Simulation summary

AlCaF₆In (P312), electrons as charge carriers / HSE06+SOC / 600 K Seebeck coefficient when doped to 1e+18 carriers per cubic centimeter: -674 uV/K / 600 K Seebeck coefficient when doped to 1e+19 carriers per cubic centimeter: -475 uV/K / 600 K Seebeck coefficient when doped to 1e+20 carriers per cubic centimeter: -280 uV/K / 600 K Seebeck coefficient when doped to 1e+21 carriers per cubic centimeter: -107 uV/K
Ba₂O₄V (I4/mmm) / r2SCAN meta-GGA / heat of formation: -2.97 eV/atom
LaSb3S6 (P21/m) / r2SCAN+rVV10 shifted to the HSE06 gap / computed absorption onset energy minus bandgap: 0.43 eV / photon energy hν at the 10 per micron onset of direct absorption: 2.67 eV / linear absorption coefficient (direct transitions, 589 nm): 1.9 per μm / η_max of an ideal 0.5 μm thick solar cell (direct transitions only): 18.3 %
C₂EuN₂O₂ (R3c) / r2SCAN meta-GGA / density-of-states mass of conduction electrons: 4.5 m₀ / effective density of states for electrons at T = 300 K: 2.4e+20 per cm³ / ΔE to next CB (same spin): 0.00 eV / energy of the opposite-spin conduction band minimum above the CBM: 0.13 eV / m*_DOS,h: 47 m₀ / effective density of states in the valence band at 300 K: 8.1e+21 per cm³
Ge₃Mo₅ (I4/mcm) / r2SCAN meta-GGA / heat of formation: -0.10 eV/atom
SC16 AsGa / HSE06 hybrid DFT (remark: doubtful: it includes the strain energy of another functional's geometry) / heat of formation: -0.30 eV/atom; vs lab value: AsGa (F-43m): formation enthalpy = -71 kJ/mol (298 K)
AlC₂Ti₄Zn (Amm2) / MACE-MPA-0 (machine-learned potential) / volume per atom: 13.9 Å³ per atom
Fe₃O₁₆P₄V (Pm) / r2SCAN+U / conduction-band effective mass along b: 2.7 m₀ / electron m* (∥ a): 13 m₀
Cd₂GeO₄ (I-42d) / MACE-MPA-0 (machine-learned potential) / G_Hill: 13.01 GPa / Hill-averaged Young's modulus: 36.94 GPa / elastic stiffness c11: 97.19 GPa / elastic stiffness c12: 70.91 GPa / elastic stiffness c13: 63.11 GPa / elastic stiffness c33: 97.76 GPa
AgBO₄Zn₂ (I-42m), (114)-oriented surface / r2SCAN meta-GGA / E_surf: 1.04 J/m2
Ho₃PrS₆ (P2₁/m), Ho antisite on the Pr site (Ho_Pr), defect formation energy minimized over growth conditions / r2SCAN with HSE06 band edges / formation energy with the Fermi level at midgap: 0.27 eV
Si₅Sn₃ (P-43m) / r2SCAN meta-GGA / lowest zone-center optical phonon frequency (negative if imaginary): 74.87 cm⁻¹
α-HgI₂ (P4₂/nmc), start: r²SCAN / G0W0@r2SCAN / minimum direct G0W0 band gap (r2SCAN starting point): 2.48 eV / E_g,dir − E_g (G0W0 on r2SCAN): 0.00 eV; vs lab value: band gap = 2.1 eV (tetragonal (red), single crystal)
AsFePdPt₄ (P4/mmm) / SevenNet-0 (machine-learned potential) / bulk modulus B_0: 182 GPa
Al₂Cu₃Pd₃ (Pmmm) / r2SCAN meta-GGA / ω_p: 5.27 eV / r.m.s. Fermi speed: 7.31 ×10⁵ m/s / ρλ: 14.0 ×10⁻¹⁶ Ω m² / minimum plasma energy ħω_p: 4.28 eV / maximum plasma frequency: 5.96 eV / product of resistivity and electron mean free path along the most favourable axis: 11.4 ×10⁻¹⁶ Ω m²
SrCa2O3 (P-3m1) / r2SCAN meta-GGA / splitting of the top two valence bands: 0.00 eV
Al₄Au₃Ca₂Ge (P-4m2) / r2SCAN meta-GGA / hyperbolic window width: 0.00 eV / average interband ε₂ between 800 and 2500 nm: 40
Ga₂N₃Y (Cmc2₁) / r2SCAN meta-GGA / volume per atom: 13.2 Å³ per atom
Li4GeO4 (Cmcm), Ge on Li's site, site 8e at 0.16 0 0 / r2SCAN with HSE06 band edges (remark: further charges may be stable) / ε(+3/+1) − E_v: 2.46 eV / E_c − ε(+3/+1): 3.74 eV / ε(+1/0) − E_v: 4.92 eV / E_c − ε(+1/0): 1.28 eV / ε(0/-1) − E_v: 5.12 eV / E_c − ε(0/-1): 1.07 eV
HgCdTe (Hg fraction 0.4375)–CdSeTe (Te fraction 0.5625) heterointerface (substrate: CdTe(001)) / HSE06+SOC / conduction-band offset (CdSe₀.₄₃₇₅Te₀.₅₆₂₅ minus Hg₀.₄₃₇₅Cd₀.₅₆₂₅Te): 0.211 eV / valence-band offset (Hg₀.₄₃₇₅Cd₀.₅₆₂₅Te minus CdSe₀.₄₃₇₅Te₀.₅₆₂₅): 0.333 eV / computed band gap of Hg₀.₄₃₇₅Cd₀.₅₆₂₅Te: 0.516 eV / computed band gap of CdSe₀.₄₃₇₅Te₀.₅₆₂₅: 1.060 eV
Ba₅ClMn₃O₁₂ (P6₃/m) / r2SCAN+U / G: 28.6 GPa / Young's modulus: 74.4 GPa / Poisson's ratio ν: 0.30 / mass per unit volume: 4.84 g/cc / bulk modulus: 61.4 GPa / universal elastic anisotropy (A_U): 0.05
ZnO (10-10)/ZnCN₂ (110) / r2SCAN+rVV10 / work of separation (WoS): 0.943 J/m2 / shortest nearest-neighbor distance across the interface: 1.97 Å / interfacial dipole: -0.430 eV
O₂Sn (P4₂/mnm), Fe hopping between interstitial positions, rutile, q = +3, unpaired electrons: 5 / r2SCAN meta-GGA / migration energy along [0 0 1]: 0.21 eV / upper bound for the barrier height of long-range 3-D migration: 1.79 eV
Br₄CaCl₂Li₂Mg (P1) / r2SCAN meta-GGA / volume per atom: 24.8 Å³ per atom
YSeF (P21/m), Mg on Y's site, site 2e at 0.54 0.25 0.37, in the growth that favours it most / r2SCAN with HSE06 band edges (remark: further charges may be stable) / ΔE_f(q = 0) with the Fermi energy at the VBM: 1.47 eV / ΔE_f(q = -1) with the Fermi energy at the VBM: 1.85 eV
HfIrMnRu (F-43m) / r2SCAN meta-GGA / nearest-neighbour Hf–Ru distance: 2.72 Å / nearest-neighbour Mn–Ir distance: 2.72 Å / nearest-neighbour Mn–Ru distance: 2.72 Å
60.5SiO₂–16.3B₂O₃–14GeO₂–9.3SrO glass (mol%) / r2SCAN+rVV10 (remark: a learned potential made the glass) / mean Born charge of B: 2.23 e / mean Born charge of Ge: 3.23 e / mean Born charge of O: -1.62 e / mean Born charge of Si: 3.24 e / mean Born charge of Sr: 2.41 e
B₂FeMn (P2₁/m) / r2SCAN meta-GGA / bulk modulus B_0: 235 GPa
GeSnSTe (P4/mmm), at 2 GPa / PET-OMAD-S (machine-learned potential) / volume per atom: 24.6 Å³ per atom
OsPSc (P-62m) / r2SCAN meta-GGA (remark: with spin-orbit coupling) / decomposition energy ΔE_d (compound minus competing phases): 53 meV atom⁻¹
LaSeSn (P4/nmm) / r2SCAN+rVV10 / 5d-projected electron count per La site in the occupied bands: 1.9 / 4f-projected electron count per La site in the occupied bands: 0.2 / lanthanum 4f band centre (filled states only, Fermi level at zero): -1.84 eV / 5s-projected electron count per Sn site in the occupied bands: 1.4 / tin 5s band centre (filled states only, Fermi level at zero): -6.92 eV / 5p-projected electron count per Sn site in the occupied bands: 2.6
YPdAl3 (Pnma) / r2SCAN meta-GGA / absorption cross section per unit volume of a small sphere in water from 400 to 700 nm: 15 μm²/μm³ / absorption cross section per unit volume of a small sphere in water from 700 to 1350 nm: 6.2 μm²/μm³